Calculated properties

1. Mn3CrO8 (space group P63mc), at 600 K: r²SCAN+U wavenumber below which modes carry 50% of the heat in a polycrystal with 100 nm grains 103 cm^-1, wavenumber below which modes carry 90% of the heat in a polycrystal with 100 nm grains 254 cm^-1